Computed values

crystal & space group & functional & result \\
\hline
GeH3SCl3 & Cm & r2SCAN+rVV10 shifted to the HSE06 gap & refractive index at long wavelengths 2.02; electronic permittivity 4.06; refractive index at 589 nm 2.14; birefringence at long wavelengths 0.055; birefringence at 589 nm 0.072; onset of direct absorption at 1 per μm 2.76 eV \\
Ac$_2$Na$_3$NdSe$_6$ & C2/m & r2SCAN+rVV10 shifted to the HSE06 gap & refractive index at long wavelengths 2.31; electronic permittivity 5.35; refractive index at 589 nm 2.46; birefringence at long wavelengths 0.111; birefringence at 589 nm 0.138; Abbe number 11 \\
KAgZrSeS2 & P21/m & r2SCAN shifted to the HSE06 gap & refractive index at long wavelengths 2.57; electronic permittivity 6.62; refractive index at 589 nm 2.94; birefringence at long wavelengths 0.311; birefringence at 589 nm 0.509; onset of direct absorption at 1 per μm 2.03 eV \\
Cu4SiP8 & I41/a & r2SCAN shifted to the HSE06 gap & refractive index at long wavelengths 3.60; electronic permittivity 12.9; refractive index at 589 nm 4.41; birefringence at long wavelengths 0.089; birefringence at 589 nm 0.003; onset of direct absorption at 1 per μm 2.13 eV \\
ordered Hg$_{0.5}$Zn$_{0.5}$Te & I-42d & r2SCAN shifted to the HSE06 gap + SOC & refractive index at long wavelengths 3.15; electronic permittivity 9.90; refractive index at 589 nm 3.59; birefringence at long wavelengths 0.046; birefringence at 589 nm 0.048; onset of direct absorption at 1 per μm 0.80 eV \\
CdFr$_2$S$_2$ & Ibam & r2SCAN+rVV10 shifted to the HSE06 gap & refractive index at long wavelengths 2.06; electronic permittivity 4.23; refractive index at 589 nm 2.15; birefringence at long wavelengths 0.068; birefringence at 589 nm 0.077; Abbe number 14 \\
BiLiO$_2$ & Ibam & r2SCAN+rVV10 shifted to the HSE06 gap & refractive index at long wavelengths 2.24; electronic permittivity 5.00; refractive index at 589 nm 2.36; birefringence at long wavelengths 0.196; birefringence at 589 nm 0.277; Abbe number 13 \\
C$_9$H$_{15}$NO$_7$ & P2$_1$ & r2SCAN+rVV10 shifted to the HSE06 gap & refractive index at long wavelengths 1.67; electronic permittivity 2.80; refractive index at 589 nm 1.70; birefringence at long wavelengths 0.202; birefringence at 589 nm 0.225; Abbe number 31 \\
Ba$_2$P$_2$Si & P2$_1$/c & r2SCAN+rVV10 shifted to the HSE06 gap & refractive index at long wavelengths 3.05; electronic permittivity 9.29; refractive index at 589 nm 3.23; birefringence at long wavelengths 0.379; birefringence at 589 nm 1.487; onset of direct absorption at 1 per μm 1.17 eV \\
CoO$_2$ & C2/m & r2SCAN+U+rVV10 shifted to the HSE06 gap & refractive index at long wavelengths 2.83; electronic permittivity 8.04; refractive index at 589 nm 3.18; birefringence at long wavelengths 0.696; birefringence at 589 nm 0.882; onset of direct absorption at 1 per μm 2.83 eV \\
Dy$_2$Li$_3$Se$_6$Sm & C2/m & r2SCAN shifted to the HSE06 gap & refractive index at long wavelengths 2.48; electronic permittivity 6.13; refractive index at 589 nm 2.65; birefringence at long wavelengths 0.110; birefringence at 589 nm 0.150; onset of direct absorption at 1 per μm 3.41 eV \\
AlB$_3$O$_7$Sr & Cmme & r2SCAN shifted to the HSE06 gap & refractive index at long wavelengths 1.70; electronic permittivity 2.89; refractive index at 589 nm 1.71; birefringence at long wavelengths 0.006; birefringence at 589 nm 0.005; Abbe number 100 \\
FrRh(SO4)2 & P-1 & r2SCAN shifted to the HSE06 gap & refractive index at long wavelengths 1.79; electronic permittivity 3.20; refractive index at 589 nm 1.83; birefringence at long wavelengths 0.076; birefringence at 589 nm 0.100; Abbe number 25 \\
BrCoO$_4$Tc & P-1 & r2SCAN+U+rVV10 shifted to the HSE06 gap & refractive index at long wavelengths 2.26; electronic permittivity 5.12; refractive index at 589 nm 2.56; birefringence at long wavelengths 0.071; birefringence at 589 nm 0.215; onset of direct absorption at 1 per μm 2.19 eV \\
C$_4$H$_{12}$F$_6$N$_2$Si & C2/c & r2SCAN+rVV10 shifted to the HSE06 gap & refractive index at long wavelengths 1.45; electronic permittivity 2.11; refractive index at 589 nm 1.46; birefringence at long wavelengths 0.007; birefringence at 589 nm 0.007; Abbe number 110 \\
BaCl$_6$Ir & C2/c & r2SCAN+rVV10 shifted to the HSE06 gap & refractive index at long wavelengths 2.36; electronic permittivity 5.59; refractive index at 589 nm 1.41; birefringence at long wavelengths 0.591; birefringence at 589 nm 0.900; onset of direct absorption at 1 per μm 1.25 eV \\